| formula | symmetry | functional | remark | result |
|---|---|---|---|---|
| BaYCuTe3 | #63 | r2SCAN + SOC | The undoped crystal's own electrons and holes change the coefficient by 10 μV/K or more up to 10¹⁸ per cm³ at 600 K and up to 10¹⁹ at 900 K, and the second set's often at heavier doping and lower temperature too. Those values hang on the gap, and on giving electrons and holes the same relaxation time. r2SCAN usually makes a gap too narrow. HSE06 gives these bands a gap of 0.90 eV | electrical conductivity per relaxation time σ/τ of the undoped material at 300 K 1.3e-05 ×10¹⁸ per Ω m s; electrical conductivity per relaxation time σ/τ of the undoped material at 600 K 0.010 ×10¹⁸ per Ω m s; electrical conductivity per relaxation time σ/τ of the undoped material at 900 K 0.13 ×10¹⁸ per Ω m s |
| Mg2Rh5AlB2 | P4/mbm | r2SCAN + SOC | The undoped crystal's own electrons and holes change the coefficient by 10 μV/K or more up to 10²¹ per cm³ at 300 K, up to 10²¹ at 600 K and up to 10²¹ at 900 K, and the second set's often at heavier doping and lower temperature too. Those values hang on the overlap, and on giving electrons and holes the same relaxation time. r2SCAN can close a real gap | electrical conductivity per relaxation time σ/τ of the undoped material at 300 K 350 ×10¹⁸ per Ω m s; electrical conductivity per relaxation time σ/τ of the undoped material at 600 K 350 ×10¹⁸ per Ω m s; electrical conductivity per relaxation time σ/τ of the undoped material at 900 K 340 ×10¹⁸ per Ω m s |
| Sb8Te9 | #166 | r2SCAN + SOC | The undoped crystal's own electrons and holes change the coefficient by 10 μV/K or more up to 10¹⁹ per cm³ at 300 K, up to 10²⁰ at 600 K and up to 10²⁰ at 900 K, and the second set's often at heavier doping and lower temperature too. Those values, of which some even have their sign reversed, hang on the overlap, and on giving electrons and holes the same relaxation time. r2SCAN can close a real gap. HSE06 gives these bands no gap | electrical conductivity per relaxation time σ/τ of the undoped material at 300 K 3.5 ×10¹⁸ per Ω m s; electrical conductivity per relaxation time σ/τ of the undoped material at 600 K 5.3 ×10¹⁸ per Ω m s; electrical conductivity per relaxation time σ/τ of the undoped material at 900 K 7.5 ×10¹⁸ per Ω m s |
| cadmium diarsenide | #98 | HSE06 + SOC | - | electrical conductivity per relaxation time σ/τ of the undoped material at 600 K 0.00060 ×10¹⁸ per Ω m s; electrical conductivity per relaxation time σ/τ of the undoped material at 900 K 0.026 ×10¹⁸ per Ω m s |
| W2Se3S | #187 | r2SCAN + SOC | The undoped crystal's own electrons and holes change the coefficient by 10 μV/K or more up to 10¹⁸ per cm³ at 600 K and up to 10¹⁹ at 900 K, and the second set's often at heavier doping and lower temperature too. Those values, of which some even have their sign reversed, hang on the gap, and on giving electrons and holes the same relaxation time. r2SCAN usually makes a gap too narrow. HSE06 gives these bands a gap of 0.77 eV | intrinsic a-axis conductivity normalised by the relaxation time τ at 300 K 9.7e-05 ×10¹⁸ per Ω m s; intrinsic a-axis conductivity normalised by the relaxation time τ at 600 K 0.048 ×10¹⁸ per Ω m s; intrinsic a-axis conductivity normalised by the relaxation time τ at 900 K 0.45 ×10¹⁸ per Ω m s |
| AuGe2S2 | C2/m | HSE06 + SOC | - | electrical conductivity per relaxation time σ/τ of the undoped material at 300 K 130 ×10¹⁸ per Ω m s; electrical conductivity per relaxation time σ/τ of the undoped material at 600 K 120 ×10¹⁸ per Ω m s; electrical conductivity per relaxation time σ/τ of the undoped material at 900 K 120 ×10¹⁸ per Ω m s |
| VP2 | C2/m | r2SCAN + SOC | The undoped crystal's own electrons and holes change the coefficient by 10 μV/K or more up to 10²¹ per cm³ at 300 K, up to 10²¹ at 600 K and up to 10²¹ at 900 K, and the second set's often at heavier doping and lower temperature too. Those values, of which some even have their sign reversed, hang on the overlap, and on giving electrons and holes the same relaxation time. r2SCAN can close a real gap. HSE06 gives these bands no gap | electrical conductivity per relaxation time σ/τ of the undoped material at 300 K 30 ×10¹⁸ per Ω m s; electrical conductivity per relaxation time σ/τ of the undoped material at 600 K 37 ×10¹⁸ per Ω m s; electrical conductivity per relaxation time σ/τ of the undoped material at 900 K 46 ×10¹⁸ per Ω m s |
| Al5Sb3Te3 | Pmm2 | r2SCAN + SOC | The undoped crystal's own electrons and holes change the coefficient by 10 μV/K or more up to 10¹⁸ per cm³ at 900 K, and the second set's often at heavier doping and lower temperature too. Those values hang on the gap, and on giving electrons and holes the same relaxation time. r2SCAN usually makes a gap too narrow. HSE06 gives these bands a gap of 1.43 eV | intrinsic a-axis conductivity normalised by the relaxation time τ at 600 K 0.00020 ×10¹⁸ per Ω m s; intrinsic a-axis conductivity normalised by the relaxation time τ at 900 K 0.015 ×10¹⁸ per Ω m s; relaxation-time-normalized electrical conductivity of the undoped crystal parallel to the b axis at 600 K 5.1e-05 ×10¹⁸ per Ω m s; relaxation-time-normalized electrical conductivity of the undoped crystal parallel to the b axis at 900 K 0.0040 ×10¹⁸ per Ω m s; σ_c/τ (undoped, 600 K) 7.6e-05 ×10¹⁸ per Ω m s; σ_c/τ (undoped, 900 K) 0.0059 ×10¹⁸ per Ω m s |